DFT results

Crystal; Space group; Functional; Spectral position of the reflectivity minimum [nm]; dip reflectance [%]
Nb2Ni2Au; P4/mbm; r²SCAN; 600; 51